Calculated properties

Task: estimate the r²SCAN+rVV10 result for Ir₂P(100) on top of Mo₂N(001).
Answer: work of separation per unit area 4.49 J/m2, shortest distance across the interface 2.12 angstrom and contact potential difference Φ(Ir₂P) − Φ(Mo₂N) 1.46 eV

Q: What does r²SCAN+rVV10 give for W(110) on BN(0001) (layered boron nitride structure) (remark: this method failed its lab check)?
A: The interface separation energy is 1.20 J/m2, the metal–substrate work of adhesion Wa (not exceeding 2σ_metal) is 1.20 J/m2 and the contact angle (CA) is 134 degrees.

Task: estimate the r²SCAN+rVV10 result for Co₂FeAl(111) on top of Bi(0001).
Answer: work of separation per unit area 1.81 J/m2, shortest distance across the interface 2.63 angstrom and contact potential difference Φ(Co₂FeAl) − Φ(Bi) -0.160 eV

Task: estimate the r²SCAN+rVV10 result for Li₂S(111) on top of GaAs(111)A, fit 3.
Answer: work of separation per unit area 0.770 J/m2, shortest distance across the interface 2.51 angstrom and interfacial dipole energy -1.62 eV

Task: estimate the r²SCAN+rVV10 result for CuInS₂(110) on top of Mg₂Ge(110).
Answer: work of separation per unit area 1.05 J/m2, shortest distance across the interface 2.36 angstrom and interfacial dipole energy 0.65 eV

Q: What does r²SCAN+rVV10 give for Al(111) on top of CaTiO₃(001), fit 4 (remark: this method failed a lab check: work of separation)?
A: The work of separation per unit area is 1.18 J/m2.

Q: What does r²SCAN+rVV10 give for Ba₂In₂O₅(100) on top of CdGeAs₂(101)?
A: The work of separation per unit area is 1.33 J/m2, the shortest distance across the interface is 1.76 angstrom and the interfacial dipole energy is 0.635 eV.

Q: What does r²SCAN+rVV10 give for Ti₂O(0001) on top of TaN(112̄0) (P6̄m2)?
A: The work of separation per unit area is 4.96 J/m2, the shortest distance across the interface is 2.25 angstrom and the contact potential difference Φ(Ti₂O) − Φ(TaN) is 0.07 eV.

Q: What does r²SCAN+rVV10 give for Nb₂Se(100) on top of GaAs(110) (remark: this method failed a lab check: work of separation)?
A: The work of separation per unit area is 1.12 J/m2.

Q: What does r²SCAN+rVV10 give for Ta₅Si₃(110) on top of trigonal La₂O₃(0001) (remark: this method failed a lab check: work of separation)?
A: The work of separation per unit area is 2.20 J/m2.

Q: What does r²SCAN+rVV10 give for Sr₄P₂O(110) on top of CsGeI₃(112̄0)?
A: The work of separation per unit area is 0.31 J/m2, the shortest distance across the interface is 3.39 angstrom and the interfacial dipole energy is -2.08 eV.

Task: estimate the r²SCAN+rVV10 result for MgNb₂O₆(100) on top of hexagonal GaN(112̄0).
Answer: work of separation per unit area 1.42 J/m2, shortest distance across the interface 2.00 angstrom and interfacial dipole energy -1.89 eV

Task: estimate the r²SCAN+rVV10 result for P6422 TaSi2(10-10) on I-42d CuGaSe2(110) (remark: this method failed a lab check: work of separation).
Answer: work of separation per unit area 1.58 J/m2

Q: What does r²SCAN+rVV10 give for AgGaSe₂(101) on top of TlSe(100)?
A: The work of separation per unit area is 0.458 J/m2, the shortest distance across the interface is 2.41 angstrom and the interfacial dipole energy is -0.343 eV.

Task: estimate the r²SCAN+rVV10 result for TaN(101̄0) (P6̄m2) on top of CrB(010).
Answer: work of separation per unit area 4.80 J/m2, shortest distance across the interface 1.90 angstrom and contact potential difference Φ(TaN) − Φ(CrB) 1.22 eV

Q: What does r²SCAN+rVV10 give for VB₂(101̄2) on top of Cu₃Al(001)?
A: The work of separation per unit area is 3.25 J/m2, the shortest distance across the interface is 2.09 angstrom and the contact potential difference Φ(VB₂) − Φ(Cu₃Al) is -0.97 eV.